Calculated properties

| Crystal | Space group | Theory | Result |
|---|---|---|---|
| monoclinic Cr2 Se4 Ti1 | C2/m, No. 12 | r2SCAN | mean distance from Se to its 4 nearest neighbours 2.588 Å |
| monoclinic Hg1 Mg1 Se3 Te1 Zn2 | Cm, No. 8 | r2SCAN | mean distance from Se to its 4 nearest neighbours 2.555 Å; mean distance from Te to its 4 nearest neighbours 2.701 Å |